{"compound": "YZnGe", "space_group": "P6_3/mmc", "method": "DFT-r2SCAN", "intrinsic resistivity at 300 K [μΩ-cm]": 31.0}
{"compound": "NaCl-type rubidium hydride", "system": "Ca_Rb center, equilibrated with the crystal's decomposition phases", "method": "r²SCAN+rVV10 with HSE06 band edges", "E_form (EF at midgap) [eV]": -0.26}